HoPt$_2$Si$_2$ in P4/nmm, no. 129 / DFT (r2SCAN) / cell volume 169.9 Å³ / number of formula units Z 2 / volume per atom 16.99 Å³
WIrNi$_2$Ge$_2$ in P4mm, no. 99 / DFT (r2SCAN) / unit-cell volume (6 atoms) 80.11 Å³